| crystal | symmetry | method | remark | total magnetization per formula unit [μB] |
|---|---|---|---|---|
| CoFe2Rh | P4/mmm, #123 | PBE | - | 8.55 |
| AlCo2Mn | P4/mmm, #123 | r2SCAN | other calculations of this phase find no net moment | 4.09 |
| IrRhSn2Ta2 | P-4m2, #115 | r2SCAN+rVV10 | - | 0.00 |
| Y2SiO4(CO3) | P-1 | r2SCAN | - | 0.00 |
| CoF12O6Sc2Ta3 | P-3, #147 | r2SCAN+rVV10 | the magnetic order is undecided | 4.00 |
| KLa2NaO8V2 | P4mm, #99 | SCAN | the magnetic order is undecided | 0.00 |
| PtSiTa | Pnma, #62 | r2SCAN | - | 0.00 |
| PtNi2 | I4/mmm | LDA | - | 1.64 |
| CSiV3 | Cmcm, #63 | r2SCAN+rVV10 | - | 0.00 |
| Lu7TiPt16Cu8 | P4/mmm | r2SCAN | - | 0.00 |
| La7Pd3 | P63mc, #186 | r2SCAN | - | 0.00 |
| AlHf4N3 | Pm-3m | r2SCAN | - | 0.00 |
| MgNa5SbSn | R3m, #160 | r2SCAN+rVV10 | - | 0.00 |
| FeOCl | Pmmn | r2SCANh | in its own antiferromagnetic order | 0.00 |
| Cu4Hg5Mn | P4/mmm, #123 | r2SCAN+SOC | another spin order may be lower | 4.12 |
| Al5Ir | I4/mcm, #140 | r2SCAN | - | 0.00 |
| Y3Bi5O12 | I-43m | r2SCAN | - | 0.00 |
| half-Heusler MnPtSn | - | WC | - | 3.54 |
| LiBiO2 | P4/nmm | r2SCAN+D4 | - | 0.00 |
| Ba2CaCrO6 | Fm-3m, #225 | r2SCAN | - | 0.00 |
| Ag16Ge8Hg7NbO32 | P1, #1 | r2SCAN | - | 0.00 |
| B2Rh5Sc3 | P4/mbm, #127 | PBE | - | 0.00 |
| inverse perovskite InNTm3 | - | r2SCAN+rVV10 | 4f moments left out | 0.00 |
| CdLu2Rh3 | P4/mmm, #123 | r2SCAN | - | 0.00 |